Calculated properties

When monoclinic Co1 Fe1 Te4 (P2/m) is calculated with r²SCAN+rVV10, the nearest-neighbour bond length d(Co–Te) is 2.54 Å and the nearest-neighbour bond length d(Fe–Te) is 2.62 Å. We ran r²SCAN+rVV10 on rhombohedral La1 Sc1 Te2 (R3m) and found that its magnetization M is 0.00 μB per atom. We ran r2SCAN on rhombohedral Ca1 In1 Pd4 Zn2 (R-3m) and found that its electric field gradient V<sub>zz</sub> at Ca is 0.15 ×10²¹ V/m², its EFG asymmetry parameter η at the Ca site is 0.00, its Ca NQCC (absolute value) is 0.147 MHz, its highest-frequency Ca NQR line is 0.032 MHz, its electric field gradient V<sub>zz</sub> at Zn is 0.42 ×10²¹ V/m² and its EFG asymmetry parameter η at the Zn site is 0.00. When TaNi<sub>3</sub> in contact with aluminum nitride (0001) is calculated with r2SCAN, the interfacial energy per unit area (γ<sub>int</sub>) is 2.48 J m⁻². When Tl3Al2(PO4)3 (Pnma) is calculated with HSE06, the calculated band gap is 4.67 eV. We ran r2SCAN on Hf2Zr3Rh3 (Immm) and found that its electronic DOS at the Fermi energy is 0.90 per eV per atom. We ran HISS on a (010)-oriented surface of orthorhombic Ge1 Ni5 (Cmmm) (15.5 Å thick) (remark: doubtful: it includes the strain energy of another functional's geometry) and found that its specific surface energy is 1.27 J m⁻². When monoclinic Ca2 Sb2 Zn1 (Pm) is calculated with HSE06, the calculated band gap is 0.10 eV. When monoclinic Mg1 Rh1 Sn3 (C2/m) is calculated with r2SCAN, the hyperbolic spectral bandwidth Δ(ħω) is 0.00 eV and the average interband dielectric loss factor ε″ over the 800–2500 nm band is 45. We ran MS0 on BaTiNb2O8 (C2/m) (remark: doubtful: it includes the strain energy of another functional's geometry) and found that its enthalpy of formation is -3.08 eV/atom. We ran r²SCAN+U and HSE06 on orthorhombic Ga2 Mn1 O8 Te1 (Cmmm) and found that its wavenumber of the most intense infrared band is 451 1/cm, its highest infrared intensity among the vibrational modes is 3907 km/mol, its sum of infrared (IR) band intensities is 11110 km/mol and its maximum polar-mode LO frequency ω<sub>LO</sub> is 825 1/cm. We ran PBEsol on trigonal C4 Mo2 Ti2 V1 (P-3m1) and found that its ρ<sub>calc</sub> is 6.89 g/cm3, its ΔE vs. competing phases is 42 meV atom⁻¹ and its total density of states (TDOS) at E<sub>F</sub> is 0.45 per eV per atom. When trigonal Cl6 Cs1 Mg1 Mo1 (P312) is calculated with r²SCAN+U+rVV10, the distance to the convex hull is 29 meV atom⁻¹ and the ρ<sub>calc</sub> is 2.78 g/cm3. We ran HSE06 + spin-orbit coupling on valence-band holes in rhombohedral Al1 Cd1 Sb1 Se1 (R3m) and found that its (PF/τ)_max (900 K, abs(S) ≥ 100 μV/K) is 20 ×10¹⁰ W/(m K² s). We ran G0W0+BSE on CS2 (Cmce) and found that its lowest direct exciton binding energy is 2.996 eV, its lowest bright exciton energy is 5.344 eV and its refractive index at 589 nm including excitonic effects is 1.762. When tetragonal Mn4 O24 Pb1 Sb4 Sr7 (I-4) is calculated with r2SCAN, the rigidity modulus is 75 GPa and the Young's modulus E is 192 GPa.